DFT results

a-B0.608N0.392:H (26 at.% H, mass density 2.031 g cm⁻³) was studied in r2SCAN+rVV10 (remark: a learned potential made the glass; this method failed its lab check; its conductivities tend to be low), where its AF thermal conductivity at 600 K equals 1.56 W m⁻¹ K⁻¹.

Within r2SCAN, Y2RhPtIn4 in Amm2, no. 38 is found to have a ρ × λ (worst axis) of 17.3 ×10⁻¹⁶ Ω m².

WMo2 in P-3m1, no. 164 was studied in r2SCAN, where its C11 equals 466 GPa, its C12 equals 192 GPa, its C13 equals 208 GPa, its C33 equals 451 GPa, its C44 equals 153 GPa and its C14 equals 24.0 GPa.

SrPt3Si2 in P63/mmc was studied in r2SCAN, where its calculated band-gap energy (incl. SOC) equals 0.00 eV.

CrRh2In in I4/mmm was studied in LDA, where its calculated band gap equals 0.00 eV.

Sr2IrSi3 in Fmmm, no. 69 was studied in r2SCAN, where its mean atomic volume equals 23.2 Å³ per atom.

Within r2SCAN with HSE06 band edges, a vacancy on the Sn sublattice in Ba6SnNb4O18 in R-3m, no. 166 (defect formation energy minimized over growth conditions) is found to have an E_f(q = +2, EF = E_VBM) of 3.08 eV, an E_f(q = +1, EF = E_VBM) of 3.82 eV, an E_f(q = 0, EF = E_VBM) of 5.20 eV, an E_f(q = -1, EF = E_VBM) of 6.55 eV and an E_f(q = -4, EF = E_VBM) of 10.05 eV.

MnAg7 in Fm-3m, no. 225 was studied in r2SCAN, where its formation enthalpy equals 0.04 eV/atom.

Within r2SCAN, Rb2Cr2O7 (rubidium bichromate) in C2/c, no. 15 is found to have a C44 of 6.9 GPa, a C55 of 8.9 GPa, a C66 of 6.0 GPa, a C15 of -5.1 GPa, a C25 of -4.0 GPa and a C35 of 3.1 GPa.

Within r2SCAN, Na3RhCl6 (trisodium hexachlororhodate) in P-31c, no. 163 (calculated at 300 K) is found to have a phonon thermal conductivity (κph) of 0.95 W m⁻¹ K⁻¹, a lattice thermal conductivity without isotope scattering of 0.95 W m⁻¹ K⁻¹, a lattice thermal conductivity of a polycrystal with 100 nm grains of 0.79 W m⁻¹ K⁻¹, a lattice component of thermal diffusivity of 0.59 mm²/s, a volumetric heat capacity at constant volume of 1.61 MJ/(m³ K) and a heat-capacity-weighted anharmonic phonon linewidth as a percentage of frequency of 5.5.

Within r2SCAN, from the elastic constants, Be2PN3 in Cmc21, no. 36 is found to have a vL (polycrystal) of 12.34 km s⁻¹, a vt (polycrystal) of 7.77 km s⁻¹ and a Debye temperature θD calculated from elastic constants of 1281 K.

Within r2SCAN, Cu2BeGeS4 in I-42m, no. 121 is found to have a first-order pressure coefficient of the electronic gap of 27.3 meV/GPa, a calculated volume deformation potential of the band gap aV of -2.42 eV, a calculated dE_g^dir/d ln V of -3.20 eV and an inverse volume compressibility of 88.7 GPa.

Within r2SCAN, ScPd4Sn in C2/m, no. 12 is found to have a bulk elastic modulus of 141 GPa.

Within r2SCAN+rVV10 shifted to the HSE06 gap, NbN2F5 in Imm2, no. 44 is found to have an E_onset (direct absorption, α = 1/μm) of 7.53 eV, a calculated onset–gap separation (E_onset − E_gap) of 0.30 eV, an E_onset (direct absorption, α = 10/μm) of 7.72 eV, a direct absorption coefficient at 589 nm of 0.00 per μm and a η_max of an ideal 0.5 μm thick solar cell (direct transitions only) of 0.0 %.

a (11-20)-oriented V4AuC2S surface in P-6m2, no. 187 (7.5 Å slab) was studied in r2SCAN+D3(BJ)-ATM, where its E_surf equals 2.52 J/m^2.

Within r2SCAN+rVV10, Ba2PrInSe5 in Cmc21, no. 36 is found to have a bulk elastic modulus of 39 GPa.